Crystal; Symmetry; Functional; Remark; Electrons' part of the Pockels coefficient (r33) [pm/V]; Electrons' part of the Pockels coefficient (r13) [pm/V]; Electrons' part of the Pockels coefficient (r51) [pm/V]; Electrons' part of the Pockels coefficient (r23) [pm/V]; Electrons' part of the Pockels coefficient (r42) [pm/V]
orthorhombic Mg1 Te2 Zn1; Pmn21, No. 31; r²SCAN and r²SCAN+rVV10; signs depend on the cell's orientation; 2.98; -1.44; -1.41; -1.19; -1.14